First-principles data

melt-quenched amorphous Si0.71Ba0.29O0.768N0.628
functional: r²SCAN
remark: a learned potential made the glass
static dielectric constant: 9.564

rhombohedral RhScF6 in R-3, Zn on the Sc site (Zn_Sc)
functional: r²SCAN with HSE06 band edges
remark: further charges may be stable
photoluminescence linewidth at room temperature for recombination of a conduction-band electron with the defect in charge state 0: 0.68 eV

monoclinic ordered ZnTe0.5Se0.5 in Cm, free holes
functional: HSE06+SOC
300 K Seebeck coefficient when doped to 1e+18 carriers per cubic centimeter: 398 μV K⁻¹
300 K Seebeck coefficient when doped to 1e+19 carriers per cubic centimeter: 215 μV K⁻¹
300 K Seebeck coefficient when doped to 1e+20 carriers per cubic centimeter: 95 μV K⁻¹
300 K Seebeck coefficient when doped to 1e+21 carriers per cubic centimeter: 38 μV K⁻¹

CsCuBr3 in C2221
functional: r²SCAN+rVV10
elastic shear modulus: 11.7 GPa
elastic modulus: 28.9 GPa
Poisson's ratio (μ): 0.23
ρ_calc: 4.86 g cm⁻³
B: 17.9 GPa
universal anisotropy index (5G_V/GR + KV/KR − 6): 0.12